Calculated properties

Compound; Space group; System; Method; Remark; Result
(40-1) Zn2TeS surface; Cm; -; DFT-r2SCAN; may be polar; γ_surf 0.45 J m-2
Ba2Tb2Cu2Ti2O11; P4/mmm; -; r²SCAN+U; -; "Cu quadrupolar coupling magnitude 52.6 MHz; maximum copper nuclear quadrupole resonance (NQR) frequency 26.3 MHz; principal EFG component Vzz at the Ti site -4.33 ×10²¹ V/m²; η of the EFG at Ti 0.00; Ti quadrupolar coupling magnitude 25.9 MHz; maximum titanium nuclear quadrupole resonance (NQR) frequency 5.55 MHz"
glassy Si42.86N57.14; -; vanadium dopant on a silicon site, mean of the individual site values; DFT-HSE06; "this method failed its lab check in oxides; a learned potential made the glass; only 2 of 6 sites gave a value"; effective correlation energy U for charge state -1 1.57 eV
gadolinium platinum silicide (GdPtSi); I41md; -; DFT-r2SCAN; -; atomic volume 20.4 Å³/atom